{"compound": "Cd₄MgS₅", "space_group": "I4̄", "method": "DFT-r2SCAN", "electron-phonon coupling strength calculated with r2SCAN at a hole concentration of 0.1 per atom": 0.23, "ω_log (r2SCAN, 0.1 holes/atom) [meV]": 9.0, "Tc (anisotropic, r2SCAN, 0.1 holes/atom) [K]": 0.0, "r2SCAN superconducting transition temperature at a doping of 0.1 holes per atom [K]": 0.0}